| Formula | Symmetry | Theory | Result |
|---|---|---|---|
| Y4Bi2SbSe | P2/m | r²SCAN+rVV10 | energy above hull 13 meV/atom; cohesive energy 4.92 eV/atom; states at Fermi level 0.26 per eV per atom; unenhanced Sommerfeld coefficient 4.88 mJ/(mol K²); density 7.00 g/cm³; formation energy with spin-orbit coupling -1.416 eV/atom |
| intermetallic Ho<sub>8</sub>CoIn<sub>3</sub> | No. 186 | r²SCAN | energy above hull 0.0 meV/atom; states at Fermi level 0.08 per eV per atom; unenhanced Sommerfeld coefficient 2.2 mJ/(mol K²); density 9.02 g/cm³; net moment without 4f moments 0.00 μB per formula unit |
| Ru2PrSi2 | I4/mmm | r²SCAN | energy above hull 0.0 meV/atom; states at Fermi level 0.41 per eV per atom; unenhanced Sommerfeld coefficient 4.85 mJ/(mol K²); density 7.57 g/cm³ |
| intermetallic PdHg<sub>4</sub> | No. 229 | r²SCAN | energy above hull 0.0 meV/atom; cohesive energy 1.32 eV/atom; states at Fermi level 0.23 per eV per atom; unenhanced Sommerfeld coefficient 2.70 mJ/(mol K²); density 12.17 g/cm³; formation energy with spin-orbit coupling -0.151 eV/atom |
| intermetallic Na<sub>3</sub>AmBi<sub>2</sub> | No. 164 | r²SCAN+rVV10 | energy above hull 38 meV/atom; cohesive energy 2.42 eV/atom; states at Fermi level 0.43 per eV per atom; unenhanced Sommerfeld coefficient 6.06 mJ/(mol K²); density 7.03 g/cm³; formation energy with spin-orbit coupling -0.573 eV/atom |
| intermetallic Ta<sub>2</sub>Ru<sub>3</sub> | No. 139 | r²SCAN | energy above hull 103 meV/atom; cohesive energy 7.26 eV/atom; states at Fermi level 0.51 per eV per atom; unenhanced Sommerfeld coefficient 6.05 mJ/(mol K²); density 14.15 g/cm³; formation energy with spin-orbit coupling -0.312 eV/atom |
| intermetallic Mg<sub>3</sub>PdZn<sub>2</sub> | No. 65 | r²SCAN | energy above hull 54 meV/atom; cohesive energy 2.35 eV/atom; states at Fermi level 0.28 per eV per atom; unenhanced Sommerfeld coefficient 3.96 mJ/(mol K²); density 5.15 g/cm³ |
| Cu<sub>3</sub>S<sub>2</sub>F<sub>2</sub> | No. 14 | r²SCAN | energy above hull 119 meV/atom; cohesive energy 3.60 eV/atom; states at Fermi level 0.17 per eV per atom; unenhanced Sommerfeld coefficient 2.80 mJ/(mol K²); density 4.48 g/cm³ |